DFT results

Compound	Space group	Case	Theory	Remark	Result
alpha-quartz SiO2	P3221	Hf on Si's site next to N on O's site	HSE06 hybrid DFT	Hf_Si–N_O(+3) may not be converged	pair binding energy ($\mathrm{Hf_{Si}}^{0}$ + $\mathrm{N_{O}}^{+}$ + 2 h⁺ -> ($\mathrm{Hf_{Si}}$–$\mathrm{N_{O}}$)$^{3+}$, positive = bound) 1.83 eV
GaN	-	$\mathrm{Li_{Ga}}$-$\mathrm{Li_{Ga}}$ pair	HSE06 hybrid DFT	the host may rearrange around Li_Ga–Li_Ga(0)	pair binding energy ($\mathrm{Li_{Ga}}^{0}$ + $\mathrm{Li_{Ga}}^{0}$ -> ($\mathrm{Li_{Ga}}$–$\mathrm{Li_{Ga}}$)$^{0}$, positive = bound) 1.80 eV
wurtzite ZnO	P63mc	Cl on O's site next to F on O's site	HSE06 hybrid DFT	-	pair binding energy (E$_F$ at the VBM, positive = bound) -0.45 eV; pair binding energy (E$_F$ at midgap, positive = bound) -0.45 eV; pair binding energy (E$_F$ at the CBM, positive = bound) -0.45 eV; pair binding energy (neutral pair from neutral constituents, positive = bound) -0.45 eV
4H-SiC	-	$\mathrm{Ga_{Si}}$-$\mathrm{F_{i}}$ pair	r2SCAN meta-GGA	-	pair binding energy ($\mathrm{Ga_{Si}}^{-}$ + $\mathrm{F_{i}}^{+}$ -> ($\mathrm{Ga_{Si}}$–$\mathrm{F_{i}}$)$^{0}$, positive = bound) 0.54 eV; pair binding energy ($\mathrm{Ga_{Si}}^{-}$ + $\mathrm{F_{i}}^{-}$ -> ($\mathrm{Ga_{Si}}$–$\mathrm{F_{i}}$)$^{2-}$, positive = bound) -0.32 eV
m-ZrO$_2$	-	$\mathrm{Sc_{Zr}}$-$\mathrm{F_{i}}$ pair	PBE0	Sc_Zr–F_i can rearrange into a lower defect; F_i can rearrange into a lower defect	pair binding energy ($\mathrm{Sc_{Zr}}^{-}$ + $\mathrm{F_{i}}^{-}$ -> ($\mathrm{Sc_{Zr}}$–$\mathrm{F_{i}}$)$^{2-}$, positive = bound) -0.08 eV
GaP	-	$\mathrm{S_{P}}$-$\mathrm{S_{P}}$ pair	HSE06 hybrid DFT	-	pair binding energy ($\mathrm{S_{P}}^{+}$ + $\mathrm{S_{P}}^{+}$ -> ($\mathrm{S_{P}}$–$\mathrm{S_{P}}$)$^{2+}$, positive = bound) -0.33 eV
C	Fd$\bar{3}$m	$\mathrm{P_{C}}$-$\mathrm{H_{i}}$ pair	HSE06 hybrid DFT	-	pair binding energy ($\mathrm{P_{C}}^{+}$ + $\mathrm{H_{i}}^{0}$ -> ($\mathrm{P_{C}}$–$\mathrm{H_{i}}$)$^{+}$, positive = bound) -0.18 eV; pair binding energy ($\mathrm{P_{C}}^{+}$ + $\mathrm{H_{i}}^{-}$ -> ($\mathrm{P_{C}}$–$\mathrm{H_{i}}$)$^{0}$, positive = bound) 2.16 eV
wurtzite AlN	P63mc	Zr on Al's site next to Zr on Al's site	r2SCAN meta-GGA	-	pair binding energy ($\mathrm{Zr_{Al}}^{+}$ + $\mathrm{Zr_{Al}}^{+}$ -> ($\mathrm{Zr_{Al}}$–$\mathrm{Zr_{Al}}$)$^{2+}$, positive = bound) -0.55 eV; pair binding energy ($\mathrm{Zr_{Al}}^{0}$ + $\mathrm{Zr_{Al}}^{+}$ -> ($\mathrm{Zr_{Al}}$–$\mathrm{Zr_{Al}}$)$^{+}$, positive = bound) 0.64 eV; pair binding energy ($\mathrm{Zr_{Al}}^{0}$ + $\mathrm{Zr_{Al}}^{0}$ -> ($\mathrm{Zr_{Al}}$–$\mathrm{Zr_{Al}}$)$^{0}$, positive = bound) 1.25 eV; pair binding energy ($\mathrm{Zr_{Al}}^{-}$ + $\mathrm{Zr_{Al}}^{0}$ -> ($\mathrm{Zr_{Al}}$–$\mathrm{Zr_{Al}}$)$^{-}$, positive = bound) 1.68 eV; pair binding energy ($\mathrm{Zr_{Al}}^{-}$ + $\mathrm{Zr_{Al}}^{-}$ -> ($\mathrm{Zr_{Al}}$–$\mathrm{Zr_{Al}}$)$^{2-}$, positive = bound) 1.40 eV
monoclinic HfO2	P21/c	Ca on Hf's site next to In on Hf's site	PBE0	the host may rearrange around Ca_Hf–In_Hf(0); the host may rearrange around Ca_Hf(0)	pair binding energy ($\mathrm{Ca_{Hf}}^{0}$ + $\mathrm{In_{Hf}}^{0}$ -> ($\mathrm{Ca_{Hf}}$–$\mathrm{In_{Hf}}$)$^{0}$, positive = bound) 0.91 eV
ZnGaInO$_4$	P2/m	$\mathrm{N_{O}}$-$\mathrm{V_{In}}$ pair, chemically ordered alloy	HSE06 hybrid DFT	the host may rearrange around v_In(0)	pair binding energy ($\mathrm{N_{O}}^{+}$ + $\mathrm{V_{In}}^{0}$ -> ($\mathrm{N_{O}}$–$\mathrm{V_{In}}$)$^{+}$, positive = bound) 5.03 eV; pair binding energy ($\mathrm{N_{O}}^{0}$ + $\mathrm{V_{In}}^{0}$ -> ($\mathrm{N_{O}}$–$\mathrm{V_{In}}$)$^{0}$, positive = bound) 3.17 eV
diamond cubic Si	Fd-3m	interstitial C next to interstitial H	HSE06 hybrid DFT	-	pair binding energy (E$_F$ at the VBM, positive = bound) 2.07 eV; pair binding energy (E$_F$ at midgap, positive = bound) 2.40 eV; pair binding energy (E$_F$ at the CBM, positive = bound) 2.22 eV; pair binding energy (neutral pair from neutral constituents, positive = bound) 2.76 eV
ZrSiO4	I41/amd	vacancy of O next to a vacancy of Si	HSE06 hybrid DFT	v_O–v_Si(+2) can rearrange into a lower defect; the host may rearrange around v_O–v_Si(+2); v_O–v_Si can rearrange into a lower defect; v_Si(0) can rearrange into a lower defect; the host may rearrange around v_Si(0); v_Si can rearrange into a lower defect	pair binding energy (E$_F$ at the VBM, positive = bound) 3.14 eV
InP	-	$\mathrm{S_{P}}$-$\mathrm{Se_{P}}$ pair	HSE06 hybrid DFT	-	pair binding energy (E$_F$ at the VBM, positive = bound) -0.28 eV; pair binding energy (E$_F$ at midgap, positive = bound) -0.28 eV; pair binding energy (E$_F$ at the CBM, positive = bound) -0.28 eV; pair binding energy (neutral pair from neutral constituents, positive = bound) -0.28 eV
rutile SnO$_2$	P4$_2$/mnm	$\mathrm{In_{Sn}}$-$\mathrm{Zn_{Sn}}$ pair	r2SCAN meta-GGA	the host may rearrange around In_Sn–Zn_Sn(-1)	pair binding energy ($\mathrm{In_{Sn}}^{-}$ + $\mathrm{Zn_{Sn}}^{0}$ -> ($\mathrm{In_{Sn}}$–$\mathrm{Zn_{Sn}}$)$^{-}$, positive = bound) 0.08 eV
c-In$_2$O$_3$	-	$\mathrm{V_{In}}$-$\mathrm{V_{O}}$ pair	r2SCAN meta-GGA	the host may rearrange around v_In–v_O(+3); the host may rearrange around v_In(+1)	pair binding energy ($\mathrm{V_{In}}^{+}$ + $\mathrm{V_{O}}^{2+}$ -> ($\mathrm{V_{In}}$–$\mathrm{V_{O}}$)$^{3+}$, positive = bound) 0.78 eV
ordered Hf$_{0.5}$Zr$_{0.5}$O$_2$	Pc	$\mathrm{Ga_{Hf}}$-$\mathrm{W_{Hf}}$ pair, chemically ordered alloy	HSE06 hybrid DFT	some electrons of Ga_Hf–W_Hf(-7) may be the host's own; Ga_Hf–W_Hf(-7) may not be converged; the host may rearrange around Ga_Hf–W_Hf(-7); some electrons of Ga_Hf(-3) may be the host's own; the host may rearrange around Ga_Hf(-3); some electrons of W_Hf(-4) may be the host's own; a level of Ga_Hf–W_Hf may be missing	pair binding energy ($\mathrm{Ga_{Hf}}^{3-}$ + $\mathrm{W_{Hf}}^{4-}$ -> ($\mathrm{Ga_{Hf}}$–$\mathrm{W_{Hf}}$)$^{7-}$, positive = bound) -0.45 eV